Calculated properties

formula	symmetry	theory	result
Ge7Si3	Imm2	PBEsol	cell volume V 437.2 Å³; number of atoms in the cell 20; volume per atom 21.86 Å³
Ba2OI2	Ibam	PBE	cell volume V 744.2 Å³; number of atoms in the cell 20